Simulation summary

According to DFT (r2SCAN), PdCu3N [Pm-3m] has a lightness (L*) of 75, a CIELAB a* of -1, a CIE b* of -1 and a CIE 1976 a,b chroma of 1.
At the DFT (r2SCAN) level, KNi2In9 intermetallic [P6/mmm] shows a lightness (L*) of 85, a CIELAB a* of 2, a CIE b* of 0.00 and a CIE 1976 a,b chroma of 2.
At the DFT (r2SCAN) level, CaIn2Sn2 intermetallic [Cmcm] shows a lightness (L*) of 91, a CIELAB a* of 1, a CIE b* of 0.00 and a CIE 1976 a,b chroma of 1.
According to DFT (r2SCAN), the copper zinc silicide Cu6Zn8Si [R-3] has a lightness (L*) of 85, a CIELAB a* of 1, a CIE b* of 9 and a CIE 1976 a,b chroma of 9.
According to DFT (r2SCAN), Sc4ZrNi intermetallic [P4/mmm] has a lightness (L*) of 74, a CIELAB a* of 2, a CIE b* of 4 and a CIE 1976 a,b chroma of 4.
According to r²SCAN+rVV10, the lanthanum yttrium telluride La4YTe5 [I4/mmm] has a lightness (L*) of 51, a CIELAB a* of 10, a CIE b* of 13 and a CIE 1976 a,b chroma of 17.
According to DFT (r2SCAN), Ti3Tc2Ag intermetallic [P4/mmm] has a lightness (L*) of 80, a CIELAB a* of -3, a CIE b* of -2 and a CIE 1976 a,b chroma of 4.
According to r²SCAN+rVV10, Ba3Pd4Bi2 intermetallic [C2/m] has a lightness (L*) of 72, a CIELAB a* of -1, a CIE b* of 3 and a CIE 1976 a,b chroma of 4.
According to r²SCAN+rVV10, La4SbPTe2 [P2/m] has a lightness (L*) of 60, a CIELAB a* of -2, a CIE b* of -3 and a CIE 1976 a,b chroma of 4.
At the DFT (r2SCAN) level, La3IrGa3Sn2 intermetallic [P-62m] shows a lightness (L*) of 76, a CIELAB a* of 2, a CIE b* of -2 and a CIE 1976 a,b chroma of 3.
According to DFT (r2SCAN), the palladium gold germanide Pd7AuGe2 [I4/mmm] has a lightness (L*) of 78, a CIELAB a* of 3, a CIE b* of 3 and a CIE 1976 a,b chroma of 4.
At the DFT (r2SCAN) level, Hf2Ru5SiB2 [P4/mbm] shows a lightness (L*) of 73, a CIELAB a* of 2, a CIE b* of -2 and a CIE 1976 a,b chroma of 3.
According to DFT (r2SCAN), the hafnium cobalt arsenide Hf7Co2As2 [Imm2] has a lightness (L*) of 75, a CIELAB a* of 0.00, a CIE b* of 2 and a CIE 1976 a,b chroma of 2.
At the DFT (r2SCAN) level, the rubidium lithium silver fluoride RbLi4Ag3F12 [Im-3] shows a lightness (L*) of 40, a CIELAB a* of 0.00, a CIE b* of -5 and a CIE 1976 a,b chroma of 5.
According to DFT (r2SCAN), the lanthanum rhodium palladium germanide LaRhPdGe2 [P4/nmm] has a lightness (L*) of 76, a CIELAB a* of 1, a CIE b* of 3 and a CIE 1976 a,b chroma of 3.
According to DFT (r2SCAN), LaMgPd6 intermetallic [P4/mmm] has a lightness (L*) of 75, a CIELAB a* of 1, a CIE b* of -5 and a CIE 1976 a,b chroma of 5.
According to DFT (r2SCAN), Ta2MoZn intermetallic [P4/mmm] has a lightness (L*) of 79, a CIELAB a* of 2, a CIE b* of 3 and a CIE 1976 a,b chroma of 4.
At the DFT (r2SCAN) level, Au4Zn5Al intermetallic [C2/m] shows a lightness (L*) of 90, a CIELAB a* of 1, a CIE b* of 2 and a CIE 1976 a,b chroma of 2.
According to DFT (r2SCAN), Nb6RhIr intermetallic [Pm-3] has a lightness (L*) of 85, a CIELAB a* of -2, a CIE b* of 2 and a CIE 1976 a,b chroma of 3.
According to DFT (r2SCAN), the titanium manganese iron germanide TiMnFeGe [F-43m] has a lightness (L*) of 78, a CIELAB a* of 1, a CIE b* of 5 and a CIE 1976 a,b chroma of 5.
At the DFT (r2SCAN) level, the cobalt platinum silicide CoPtSi4 [P4/mmm] shows a lightness (L*) of 64, a CIELAB a* of 4, a CIE b* of -6 and a CIE 1976 a,b chroma of 7.
At the DFT (r2SCAN) level, Ta3FeRu2 [Cmmm] shows a lightness (L*) of 77, a CIELAB a* of 0.00, a CIE b* of -1 and a CIE 1976 a,b chroma of 1.
At the DFT (r2SCAN) level, PtCu4Zn5 intermetallic [P4/mmm] shows a lightness (L*) of 90, a CIELAB a* of -2, a CIE b* of 35 and a CIE 1976 a,b chroma of 35.
According to DFT (r2SCAN), BaIrZn3 [Pm-3m] has a lightness (L*) of 62, a CIELAB a* of -5, a CIE b* of -8 and a CIE 1976 a,b chroma of 9.
According to DFT (r2SCAN), ScTa2Fe3 [P4/mmm] has a lightness (L*) of 77, a CIELAB a* of 0.00, a CIE b* of -1 and a CIE 1976 a,b chroma of 1.
At the DFT (r2SCAN) level, SrCa3Ag4 intermetallic [Pmm2] shows a lightness (L*) of 85, a CIELAB a* of 1, a CIE b* of 1 and a CIE 1976 a,b chroma of 2.
According to DFT (r2SCAN), the scandium indium iridium oxide Sc2InIrO8 [Cmmm] has a lightness (L*) of 67, a CIELAB a* of -2, a CIE b* of 17 and a CIE 1976 a,b chroma of 17.
At the DFT (r2SCAN) level, the yttrium platinum boride Y2Pt5B [Cm] shows a lightness (L*) of 78, a CIELAB a* of -1, a CIE b* of 4 and a CIE 1976 a,b chroma of 4.
According to DFT (r2SCAN), SrNi2Cu4 [I4/mmm] has a lightness (L*) of 80, a CIELAB a* of 0.00, a CIE b* of 4 and a CIE 1976 a,b chroma of 4.
At the DFT (r2SCAN) level, Sc3Au2Hg3 intermetallic [P-62m] shows a lightness (L*) of 77, a CIELAB a* of -2, a CIE b* of 10 and a CIE 1976 a,b chroma of 10.
At the DFT (r2SCAN) level, the vanadium nickel phosphide V5Ni4P4 [I4/m] shows a lightness (L*) of 77, a CIELAB a* of 3, a CIE b* of 3 and a CIE 1976 a,b chroma of 4.
At the DFT (r2SCAN) level, Ti2V5Mo4 intermetallic [C2/m] shows a lightness (L*) of 82, a CIELAB a* of 0.00, a CIE b* of 4 and a CIE 1976 a,b chroma of 4.